formula; symmetry; functional; result
full-Heusler HfNi2Sn; Fm-3m, No. 225; LDA; unit cell volume (Z = 4) 230.6 Å³
CdMgAl4O8; F-43m; SevenNet-0 (machine-learned potential); "unit cell volume 577.4 Å³; number of formula units Z 4"
WTeO6; P2/c; r2SCAN+U; unit cell volume (Z = 4) 387.8 Å³
cobalt disilicide; I4/mmm, No. 139; PBE; "unit-cell volume 72.21 Å³; number of atoms in the cell 6"
lithium radium silver arsenide LiRaAgAs2; F222, No. 22; HSE06; unit cell volume (Z = 4) 472.3 Å³
zirconium hafnium oxide ZrHf3O8; C222, No. 21; PBE; "volume of the conventional unit cell 342.1 Å³; number of formula units Z 2"
intermetallic WAl3; P4/mmm, No. 123; HSE06; "volume of the unit cell (4 atoms) 62.68 Å³; volume per atom 15.67 Å³"
cesium cerium oxide Cs2CeO3; Cmc21, No. 36; r²SCAN; unit cell volume (24 atoms) 577.4 Å³